First-principles data

Compound, Space group, Case, Theory, Remark, "DMFT magnetic-ion character of the band-edge states (lesser of the two edge values, 0 if there is no gap or a broad band defines it) [%]", Electronic heat capacity coefficient by DMFT [mJ/(mol K²)], expt.
MgTi₃N, "Pm-3m, no. 221", -, r²SCAN+DMFT at 600 K with a fixed double counting, -, 0.00, 8.0, -
ScNiSn, "Pnma, no. 62", -, r²SCAN+DMFT at 600 K with a fixed double counting, -, 0.00, 3.48, -
Ti₅Tc₄Cu, "P4/mmm, no. 123", -, PBEsol+DMFT at 600 K with a fixed double counting, -, 0.00, 21.4, -
Ti₂BC, "Cmcm, no. 63", -, r²SCAN+DMFT at 600 K with a fixed double counting, -, 0.00, 3.48, -
V8Mn2Fe, C2/m, "double counting: fixed, bands: pbesol, kelvin: 600", PBEsol+DMFT at 600 K with a fixed double counting, -, 0.00, 30, -
HoTiGe, "P4/nmm, no. 129", -, PBEsol+DMFT at 600 K with a fixed double counting, 4f levels left out, 0.00, 8.58, -
cobalt monoboride (CoB), "Pnma, no. 62", "double counting: fixed, bands: pbesol, kelvin: 600", PBEsol+DMFT at 600 K with a fixed double counting, -, 0.00, 0.630, CoB (Pnma): Sommerfeld coefficient 0.66 mJ/(mol K²)
Ni₁₂Al₁₁Si, "P-3m1, no. 164", -, r²SCAN+DMFT at 600 K with a fixed double counting, -, 0.00, 24, -
Ti₆TlSb, "Amm2, no. 38", "double counting: fixed, bands: r2scan, kelvin: 600", r²SCAN+DMFT at 600 K with a fixed double counting, -, 0.00, 19.76, -
Ti₃NbAl₂, "P-3m1, no. 164", -, PBEsol+DMFT at 600 K with a fixed double counting, -, 0.00, 19.38, -
Hf4Ni3As8, P-4m2, -, PBEsol+DMFT at 600 K with a fixed double counting, -, 0.00, 9.4, -
Ti2VMn2C2, I4/mmm, "double counting: fixed, bands: r2scan, kelvin: 600", r²SCAN+DMFT at 600 K with a fixed double counting, -, 0.00, 22.4, -